Calculated properties

triclinic C7H14N4OS (P-1, no. 2) was studied in r2SCAN+rVV10, where its energy above hull equals 237 meV/atom, its cohesive energy equals 4.26 eV/atom and its density equals 1.38 g/cm³. Within r2SCAN+rVV10 shifted to the HSE06 gap, monoclinic LiTlSnSe2 (C2/m, no. 12) is found to have a calculated onset above band gap of 0.57 eV, an onset of direct absorption at 10 per μm of 2.04 eV, a direct absorption at 589 nm of 16 per μm and an efficiency of an ideal solar cell 0.5 μm thick by direct absorption of 16.4 %. Within HSE, Ca substituting for Cu in Cu2Al3 (P-3m1) (1 in 12) (remark: doubtful: it includes the strain energy of another functional's geometry) is found to have a substitution energy of 1.30 eV. Within HSE, Rb2InGaAs2O (Cm) (at 4 GPa) is found to have a volume of 23.7 Å³/atom. Within r²SCAN, monoclinic ordered Ga0.2Al0.8As (P2_1, no. 4) (temperature: 300) is found to have a lattice thermal conductivity in its best direction at 300 K by the Boltzmann equation in r2SCAN of 40.59 W/(m K), a mean lattice thermal conductivity with one isotope of each element at 300 K by the Boltzmann equation in r2SCAN of 38.74 W/(m K), a share of the heat-carrying phonons' scattering that is by four-phonon collisions at 300 K by the Boltzmann equation in r2SCAN of 9.0 %, a free path beyond which half of the heat is carried at 300 K by the Boltzmann equation in r2SCAN of 388.3 nm, a lattice thermal conductivity along a at 300 K by the Boltzmann equation in r2SCAN of 37.98 W/(m K) and a lattice thermal conductivity along b at 300 K by the Boltzmann equation in r2SCAN of 40.59 W/(m K). orthorhombic TiGe2 (111)/zinc-blende AgI (110) was studied in r2SCAN+rVV10, where its shortest distance across equals 2.57 Å and its interface dipole equals -0.621 eV. trigonal CaIr2O6 (P-31m, no. 162) was studied in r²SCAN, where its electron mass (in the ab plane) equals 3.1 m_e and its electron mass (along c) equals 6.3 m_e. Within r2SCAN+U+rVV10, monoclinic Cs2RbTiCl6 (C2/m, no. 12) is found to have a Curie Weiss temperature of -0.15 K.